Simulation summary

Task: estimate the PBEsol+DMFT result for the (110) surface of CoPtSi [F-43m] (3.9 Å film).
Answer: electronic specific heat coefficient 95.31 mJ/(mol K²)

Q: What does PBEsol+DMFT give for 1T-palladium diselenide (PdSe2) (-1% uniaxial strain parallel to [11̄00])?
A: The electronic specific heat coefficient is 3.105 mJ/(mol K²).